| Compound | Space group | observed | Functional | Result |
|---|---|---|---|---|
| monoclinic CeLiI4 | P2/m, #10 | - | r2SCAN+rVV10 | atomization energy per atom 3.46 eV per atom; ρ 4.68 g/cm3 |
| Ce3S4 | I-43d | cohesive energy = 987.7 kcal/mol, density = 5.675 g/cm³ (Th3P4 type) | r²SCAN | atomization energy per atom 5.79 eV per atom; ρ 5.57 g/cm3 |
| trigonal InCaSiH | P3m1, #156 | - | AFQMC | atomization energy per atom 3.115 eV per atom |
| Ba2Sr3Mg2 | Cmmm | - | r²SCAN | atomization energy per atom 1.85 eV per atom; ρ 2.86 g/cm3 |
| cubic Ta4InTe8 | F-43m, #216 | - | r2SCAN+rVV10 | atomization energy per atom 4.71 eV per atom; formation energy with SOC -0.401 eV per atom |
| orthorhombic AmK3Si2O7 | Cmcm, #63 | - | r²SCAN | atomization energy per atom 5.40 eV per atom; ρ 4.17 g/cm3; formation energy with SOC -2.789 eV per atom |
| tetragonal ZnAgSr6 | I4/mmm, #139 | - | r²SCAN | atomization energy per atom 1.98 eV per atom; ρ 3.45 g/cm3 |
| cubic GaCoRh2 | Fm-3m, #225 | - | r²SCAN | atomization energy per atom 4.98 eV per atom; ρ 10.6 g/cm3 |